Computed values

Crystal & Space group & Method & Calculated min. direct gap [eV] \\
\hline
MgScO(BO$_3$) & C2/m, No. 12 & DFT-PBE & 3.66 \\